We ran DFT-HSE06 on Ca2YMoO6 in P21/c and found that its calculated band gap is 1.25 eV. When NaBa2O6I in Fm-3m is calculated with DFT-PBEsol, the static dielectric constant is 14.4. We ran r2SCAN+rVV10 on Pmmn Ag3Sn(001) on P4/nmm BaHCl(001) and found that its shortest distance across is 2.87 Å and its interface dipole is 0.14 eV. We ran DFT-r2SCAN on Ru3CuPtNi7 in Pmmm (on the lattice of Fe3CuPtNi7) and found that its density of states within about 0.4 eV of the Fermi level is 1.510 states/eV per atom. When LaCuRhGe2 in I-4m2 is calculated with PET-OMat-S (machine-learned potential) (remark: without LO-TO splitting), the highest zone-center phonon frequency is 217 cm-1. We ran r2SCAN + spin-orbit coupling on electrons in Ba2SrTeO6 in R-3 and found that its highest power factor over relaxation time (300 K) is 5.5 ×10¹⁰ W/(m K² s), its highest power factor over relaxation time (600 K) is 16 ×10¹⁰ W/(m K² s) and its highest power factor over relaxation time (900 K) is 27 ×10¹⁰ W/(m K² s). When ScHfNi2Al4 in Amm2 is calculated with DFT-r2SCAN, the nearest neighbours (Ni–Al) is 2.40 Å, the nearest neighbours (Hf–Ni) is 2.61 Å and the nearest neighbours (Sc–Ni) is 2.61 Å. We ran vdW-DF-cx on RbBrCl2 in R-3m and found that its lowest optical phonon at the zone centre (negative if imaginary) is 64.87 cm⁻¹. We ran r2SCAN + spin-orbit coupling on electrons in ordered Sr0.25Ca0.75Te in Cmmm and found that its Seebeck coefficient at 900 K (doping 1e+18 per cm³) is -631 μV/K, its Seebeck coefficient at 900 K (doping 1e+19 per cm³) is -433 μV/K, its Seebeck coefficient at 900 K (doping 1e+20 per cm³) is -240 μV/K and its Seebeck coefficient at 900 K (doping 1e+21 per cm³) is -86 μV/K. When La2MgZnN in P4/mmm is calculated with DFT-HSE06, the density of states within about 0.4 eV of the Fermi level is 0.528 states/eV per atom, the shear modulus (Hill average) is 44.99 GPa, the Young's modulus (Hill average) is 110.8 GPa, the elastic constant C11 is 138.3 GPa, the elastic constant C12 is 33.73 GPa and the elastic constant C13 is 42.13 GPa. When Er2S3 in Pnma (at 300 K) is calculated with DFT-r2SCAN, the median free path (heat carriers) is 25 nm, the median speed (heat carriers) is 2.2 km/s and the median lifetime (heat carriers) is 11 ps. When Ca2Rh4Ga3Ge in P-4m2 is calculated with DFT-r2SCAN, the quadrupole coupling size (Ge) is 12.7 MHz and the highest NQR line (Ge) is 2.11 MHz. We ran DFT-r2SCAN on Ti3VGa2 in P-3m1 and found that its magnetisation is 0.069 T and its spin polarisation at Fermi level is -30 %. When Sr2Zn5Ga3 in P-4m2 is calculated with DFT-r2SCAN, the mean Bader basin volume (Sr) is 19.1 Å³, the mean Bader basin volume (Zn) is 19.6 Å³ and the mean Bader basin volume (Ga) is 21.8 Å³. We ran DFT-r2SCAN on TiNi2Ir in P4/mmm and found that its absorption of a small sphere in water (400 to 700 nm) is 6.8 μm²/μm³ and its absorption of a small sphere in water (700 to 1350 nm) is 2.1 μm²/μm³. We ran DFT-r2SCAN on La3Ni4 in Immm and found that its elastic constant (C44) is 21.2 GPa, its elastic constant (C55) is 17.2 GPa and its elastic constant (C66) is 11.4 GPa. We ran PET-OMAD-S+D3(BJ) (machine-learned potential) on a sheet of ZrSn2S6 in P-31m (2 layers) and found that its cleavage energy is 0.53 J/m2. We ran DFT-r2SCAN on Sr2ScO3Cl in P4/nmm and found that its mean Bader charge (Sr) is 1.60 e, its mean Bader charge (Sc) is 2.01 e, its mean Bader charge (O) is -1.46 e and its mean Bader charge (Cl) is -0.83 e. We ran DFT-r2SCAN on ScRh7 in Fm-3m and found that its mean Bader basin volume (Sc) is 8.9 Å³ and its mean Bader basin volume (Rh) is 14.9 Å³. When ErRh3Si2 in Imma is calculated with DFT-r2SCAN, the field gradient Vzz (Si) is -3.68 ×10²¹ V/m² and the field gradient's asymmetry (Si) is 0.65. When HfTi2Ni3PdAs4 in Pm is calculated with DFT-r2SCAN, the mean Bader charge (Hf) is 1.63 e, the mean Bader charge (Ti) is 1.45 e, the mean Bader charge (Ni) is -0.16 e, the mean Bader charge (Pd) is -0.47 e and the mean Bader charge (As) is -0.90 e. When RbCO2F in P2_1/c is calculated with DFT-r2SCAN, the bulk modulus is 12 GPa. When a Cu vacancy in Cu2MgSiTe4 in I-42m (in the growth that favours it most) is calculated with r2SCAN+rVV10 with HSE06 band edges, the formation energy with Fermi level in mid gap is -0.12 eV. When NbIr2 in I41/amd is calculated with DFT-PBEsol, the density of states within about 0.4 eV of the Fermi level is 0.610 states/eV per atom. We ran DFT-PBEsol on MnPt2 in Immm (remark: not the ground state) and found that its density of states within about 0.2 eV of the Fermi level is 1.142 states/eV per atom, its mean Fermi velocity is 3.477 10⁵ m/s, its spin polarisation near the Fermi level is 49.30 %, its shear modulus (Hill average) is 74.92 GPa, its Young's modulus (Hill average) is 201.0 GPa and its largest spin moment on one atom is 3.327 μB. When Zn2AlAsO6 in C2/c (at 600 K) is calculated with DFT-r2SCAN, the lattice thermal conductivity within one 100 nm grain (a) is 2.6 W/(m K), the lattice thermal conductivity within one 100 nm grain (b) is 3.7 W/(m K) and the lattice thermal conductivity within one 100 nm grain (c) is 4.7 W/(m K). We ran DFT-PBEsol on CoNi5Ti in I4mm and found that its formation energy is -0.07 eV/atom. When Rh2PtAl in I-4m2 is calculated with LAK, the density of states within about 0.4 eV of the Fermi level is 0.963 states/eV per atom. We ran DFT-r2SCAN on YCr2C2 in Fddd and found that its interband ε2 (0.5 eV) is 48, its interband ε2 (0.75 eV) is 44, its interband ε2 (1 eV) is 31, its interband ε2 (1.25 eV) is 24, its interband ε2 (1.5 eV) is 21 and its interband ε2 (2 eV) is 16. We ran DFT-r2SCAN on a Na atom occupying an Al lattice site (site 1 of 2) in CaAl2O4 in P2_1/m (1 in 8) and found that its net spin moment of the cell is 2 μB and its largest spin moment on one atom is 0.544 μB. When MgMn3Fe3P4 in P-6m2 is calculated with DFT-r2SCAN, the colour CIELAB (L*) is 77, the colour CIELAB (a*) is -4, the colour CIELAB (b*) is 3 and the colour CIELAB (C*) is 5. When Ca2AsPS6 in R3 is calculated with SG4, the mean electron effective mass is 0.85 m_e.